First-principles data

Within r2SCAN+rVV10, P213 CoSi(100) on Fm-3m PbS(100) is found to have a shortest nearest-neighbour distance across the interface of 2.30 Å.